Q: What does r2SCAN+rVV10 give for the LaFeO3(100)/SrTiO3(110) interface?
A: The work of separation is 2.90 J/m², the shortest distance across is 1.91 Å and the interface dipole is 0.13 eV.

Task: estimate the r2SCAN meta-GGA result for half-Heusler ZrIrAs (remark: without LO-TO splitting).
Answer: top optical phonon 220 cm-1

Task: estimate the r2SCAN meta-GGA result for NiRh2 (Immm).
Answer: electrons per atom (filled shells, Ni 3d) 8.7, band centre from the Fermi level (filled shells, Ni 3d) -2.06 eV, electrons per atom (filled shells, Rh 4d) 8.2 and band centre from the Fermi level (filled shells, Rh 4d) -3.13 eV

Task: estimate the PBEsol+DMFT at 600 K result for NaSrNbVO6 (P21).
Answer: magnetic ions' share of the states at the poorer edge of the gap by DMFT, taken as 0 if there is no gap or a wide band sets it 75 %

Q: What does r2SCAN+rVV10 give for Zn3Te2Se (Cc)?
A: The highest phonon frequency is 229 cm-1, the highest longitudinal phonon frequency at gamma is 229 cm-1, the mean phonon frequency is 137 cm-1, the Debye temperature of the mean phonon frequency is 263 K, the widest phonon gap is 7 cm-1 and the zero point energy is 25.5 meV/atom.

Task: estimate the r2SCAN+U result for Cu3FeGaRh3O9 (P3m1).
Answer: shear modulus 52 GPa and Young's modulus 143 GPa

Task: estimate the r2SCAN+rVV10 result for the (001) face of CdZn3Sb2N6 (P2_1).
Answer: surface energy 1.30 J/m2

Q: What does r2SCAN meta-GGA give for PrRhSn (P-62m)?
A: The rms displacement along one axis at 298 K (Pr) is 0.087 Å, the rms displacement along one axis at 298 K (Rh) is 0.090 Å and the rms displacement along one axis at 298 K (Sn) is 0.082 Å.